First-principles data

Y2CuGeBi in P63/mmc | r²SCAN | DOS(EF) (with SOC) 0.23 per eV per atom
AuBa2O4 in I4/mmm | r²SCAN | DOS(EF) (with SOC) 0.09 per eV per atom
SrCuSn3 in I4mm | r²SCAN | DOS(EF) (with SOC) 0.26 per eV per atom
PtFe5 in P4/mmm | r²SCAN | DOS(EF) (with SOC) 0.58 per eV per atom | atomisation energy per atom including spin-orbit effects 4.82 eV/atom
Sn5Ni3Sb in P2/m | r²SCAN | DOS(EF) (with SOC) 0.42 per eV per atom
Al2Cu2PtPdZr2 in P-4m2 | r²SCAN | DOS(EF) (with SOC) 0.38 per eV per atom
Y8SiTe3S3 in R-3m | r²SCAN+rVV10 | DOS(EF) (with SOC) 0.40 per eV per atom
RhTaP in Pnma | r²SCAN | DOS(EF) (with SOC) 0.56 per eV per atom | atomisation energy per atom including spin-orbit effects 6.24 eV/atom
Ti2Am2O5S2 in I4/mmm | r²SCAN | DOS(EF) (with SOC) 0.08 per eV per atom
RhW4Nb5 in P4/mmm | r²SCAN | DOS(EF) (with SOC) 0.52 per eV per atom | atomisation energy per atom including spin-orbit effects 6.84 eV/atom
Pd7Bi2Se2 in C2/m | r²SCAN | DOS(EF) (with SOC) 0.43 per eV per atom
ordered Ba3AsI0.5Br1.5 in C2/m | r²SCAN+rVV10 | DOS(EF) (with SOC) 0.36 per eV per atom
AuZr6N4 in Cmcm | r²SCAN | DOS(EF) (with SOC) 0.37 per eV per atom
NiDySb2 in P4/nmm | r²SCAN | DOS(EF) (with SOC) 0.55 per eV per atom
Al3Pt12Cr in P4/mmm | r²SCAN | DOS(EF) (with SOC) 0.82 per eV per atom | atomisation energy per atom including spin-orbit effects 5.35 eV/atom
PdIrTiHf in F-43m | r²SCAN | DOS(EF) (with SOC) 0.86 per eV per atom